Within RPBE, K3Nb2AsSe11 (Cc) (remark: it relaxed far from the starting structure) is found to have a volume of the conventional unit cell (Z = 4) of 2307 Å³ and a volume per atom of 33.93 Å³.

Within PBEsol, CaAgAs (F-43m) is found to have a cell volume (Z = 4) of 270.8 Å³ and a volume per atom of 22.57 Å³.

Within r2SCAN, β-MnO2 (P42/mnm) is found to have a volume of the conventional unit cell of 54.96 Å³ and a number of formula units Z of 2.

Within r²SCAN+U, AcBi2NiReO9 (Pna21) is found to have a cell volume (Z = 4) of 779.5 Å³ and a volume per atom of 13.92 Å³.

Within SevenNet-0 (machine-learned potential), PdRuF6 (P3) is found to have a unit cell volume (Z = 3) of 342.5 Å³ and a volume per atom of 14.27 Å³.

Within r²SCAN+rVV10, ZnAl2GeSe6 (P1) is found to have a volume of the unit cell (80 atoms) of 1968 Å³ and a volume per atom of 24.60 Å³.

Cu2InAlSe4 (C2) was studied in r2SCAN, where its cell volume V (16 atoms) equals 368.8 Å³.

alpha-sodium manganese dioxide was studied in PBE, where its cell volume (Z = 2) equals 90.00 Å³.

Within r2SCAN, Ni2RhAl (P4/mmm) is found to have a unit-cell volume of 47.99 Å³ and a number of atoms in the cell of 4.

Within OFR2, TaNbTe2 (P-62m) is found to have a unit cell volume of 253.8 Å³ and a number of formula units Z of 3.

BeHgSnSe4 (I-4) was studied in PET-OMAD-S (machine-learned potential), where its volume of the unit cell equals 352.6 Å³, its number of formula units Z equals 2 and its volume per atom equals 25.18 Å³.

Within PET-OMAD-S (machine-learned potential), Mo4ZnGeC2 (P-6m2) is found to have a volume of the conventional unit cell (Z = 1) of 104.2 Å³.